## triclinic C13H12N4O (P-1)
r2SCAN+rVV10 results
unit cell volume (60 atoms): 559.8 Å³
volume per atom: 9.330 Å³

## rock-salt SrS (Fm-3m)
DFT-PBEsol results
unit cell volume (8 atoms): 213.6 Å³